Formula	Space group	Method	Remark	Result
ordered Sr0.25Ca0.75S	P4/mmm	mBEEF	-	cell volume V 199.3 Å³; number of atoms in the cell 8
Li10PNCl4	Pm	MACE-MPA-0 (machine-learned potential)	-	cell volume V 260.4 Å³; number of formula units Z 1
Sc4Bi3Sb	Pm-3m	r2SCAN+rVV10	-	cell volume V (Z = 1) 211.0 Å³; volume per atom 26.37 Å³
zirconium silicon sulfide	P4/nmm	r²SCAN	-	cell volume V 102.6 Å³; number of formula units Z 2
Rb2Mg2S3	C2/m	r²SCAN	-	cell volume V 387.8 Å³; number of atoms in the cell 14; volume per atom 27.70 Å³
GeSnC	P2/c	PET-OMat-S (machine-learned potential)	-	cell volume V (Z = 4) 238.8 Å³
B2 NiMn	Pm-3m	MEAM (force field)	-	cell volume V (Z = 1) 23.36 Å³; volume per atom 11.68 Å³
CeCrSbO6	P-31c	r2SCAN+U	-	cell volume V 225.5 Å³; number of atoms in the cell 18
Zr5N2	C2/c	r²SCAN	-	cell volume V (Z = 4) 485.5 Å³; volume per atom 17.34 Å³
CrFe8	I4/mmm	r²SCAN	-	cell volume V (18 atoms) 211.5 Å³
ordered Si0.5Ge0.5	P-6m2	GFN1-xTB (tight binding)	-	cell volume V (4 atoms) 92.72 Å³; volume per atom 23.18 Å³
β-sodium disulfide	P6_3/mmc	PBE+D4	-	cell volume V (8 atoms) 174.8 Å³
ZrAuAg	I4mm	mBEEF	-	cell volume V (Z = 2) 110.8 Å³; volume per atom 18.47 Å³
ZrTa2N3	C2/m	PET-MAD-S 1.6 (machine-learned potential)	-	cell volume V (24 atoms) 268.6 Å³
Rh8GeSb2	Immm	r²SCAN	-	cell volume V (22 atoms) 342.5 Å³; volume per atom 15.57 Å³
CFN	Imm2	r2SCAN+D3(BJ)	doubtful: two programs disagree under rVV10	cell volume V (6 atoms) 95.53 Å³
K2AlF5	P4/mmm	r²SCAN	-	cell volume V (8 atoms) 128.6 Å³
ZrWC2	R-3m	PET-OMAD-S (machine-learned potential)	-	cell volume V (hexagonal axes) 135.3 Å³; number of atoms in the cell 12
Y3Ni4As4	Immm	PET-OMat-S (machine-learned potential)	-	cell volume V (22 atoms) 381.0 Å³
SbInSe2Te	Cm	rVV10	-	cell volume V (Z = 4) 587.6 Å³
RbSnTe2F	P21/m	PET-MAD-S 1.6 (machine-learned potential)	-	cell volume V (Z = 2) 309.7 Å³
ordered NiGe0.25Si0.75	Pmm2	r²SCAN	-	cell volume V (8 atoms) 94.03 Å³
ordered Nb2WSi1.5Ge0.5	Immm	GGA-PBEsol	-	cell volume V 610.8 Å³; number of atoms in the cell 40
Cu2Te3	C2/m	r2SCAN+rVV10	-	cell volume V 510.8 Å³; number of formula units Z 4
Y2Ru2Rh3B4	Fmmm	r²SCAN	-	cell volume V (Z = 4) 596.2 Å³
bilayer iridate Sr3Ir2O7	Ccce	GGA-PBEsol	-	cell volume V (Z = 4) 623.9 Å³
Sc2Ti2CdSb	I4mm	SevenNet-l3i5 (machine-learned potential)	-	cell volume V (Z = 2) 254.2 Å³
TlGa(SO4)2	P321	r2SCAN+U	-	cell volume V 174.5 Å³; number of atoms in the cell 12
Ni2AgIn3	Cmmm	PET-OMat-S (machine-learned potential)	-	cell volume V (12 atoms) 232.1 Å³
BAl4NAs4	Imm2	SevenNet-0 (machine-learned potential)	-	cell volume V 373.3 Å³; number of formula units Z 2
Sr5P3	R-3m	r²SCAN	-	cell volume V (hexagonal axes, Z = 3) 750.2 Å³
MgZnSeS	P3m1	HSE	-	cell volume V 92.08 Å³; number of formula units Z 1; volume per atom 23.02 Å³